Calculated properties

TM gives Ti2WIn in P4/mmm (+1% uniaxial strain along [110]) a DOS within ~0.2 eV of E_F of 0.610 states/eV per atom, a Fermi velocity averaged over the Fermi surface of 3.536 10⁵ m/s, an energy relative to the unstrained structure of 0.953 meV/atom and a stress along the uniaxial loading direction (positive for tension) of 2.142 GPa. GGA-PBEsol gives Ti₄N₃ in #139 a DOS within ~0.2 eV of E_F of 0.532 states/eV per atom. r²SCAN predicts that C2Si3 in Imm2 has a DOS within ~0.2 eV of E_F of 0.283 states/eV per atom. HSE06 gives Y₂PtP in #38 a DOS within ~0.2 eV of E_F of 0.339 states/eV per atom, a Fermi velocity averaged over the Fermi surface of 5.215 10⁵ m/s, a G_Hill of 55.64 GPa, an aggregate Young's modulus Y (VRH) of 142.0 GPa, a ν (Hill average) of 0.276 and a longitudinal wave speed c_L in a polycrystal of 4.803 km/s. r2SCAN+rVV10 predicts that 1T-chromium ditelluride has a DOS within ~0.2 eV of E_F of 0.435 states/eV per atom, a Fermi velocity averaged over the Fermi surface of 6.200 10⁵ m/s, a spin polarization near the Fermi level of 28.82 % and a maximum local spin moment of 3.105 μ_B. GGA-PBEsol predicts that a (001) film of Y₃Sc₂ (~8 Å slab cut parallel to the {11-21} planes of the hexagonal parent structure) has a DOS within ~0.2 eV of E_F of 1.948 states/eV per atom. LDA predicts that Al₈Sn in #139 has a DOS within ~0.2 eV of E_F of 0.404 states/eV per atom. GGA-PBEsol gives LaNb2Ru3 in P4/mmm (+1.6% biaxial strain in the (100) plane) a DOS within ~0.2 eV of E_F of 0.700 states/eV per atom, an energy relative to the unstrained structure of 9.443 meV/atom and a mean biaxial stress (tension positive) of 5.243 GPa.